Computed values

| formula | space group | case | theory | remark | γ [mJ/(mol K²)] | experimental value |
|---|---|---|---|---|---|---|
| TiAg | Pmma, No. 51 | -2.4% equibiaxial strain in (010) | PBEsol+DMFT | - | 15.878 | - |
| BaCu3O4 | Cmmm, No. 65 | +1% equibiaxial strain in (010) | PBEsol+DMFT | - | 24.200 | - |
| MoSn3Se8 | - | nanosheet | PBEsol+DMFT | not the ground state | 55.99 | - |
| 2H-NbS2 | - | +0.75% equibiaxial strain in (0001) | PBEsol+DMFT | - | 8.169 | unstrained NbS2 (2H, P63/mmc): Sommerfeld coefficient 18 mJ/(mol K²) (approximate value) |
| CaRh3GaGe | P-6m2, No. 187 | - | PBEsol+DMFT | - | 6.828 | - |
| half-Heusler ZrNiBi | - | - | PBEsol+DMFT | - | 4.644 | - |
| TaW2Mo3Co7 | R3m, No. 160 | - | PBEsol+DMFT | - | 54.94 | - |
| CrNi3S4 | P-43m, No. 215 | - | PBEsol+DMFT | - | 40.120 | - |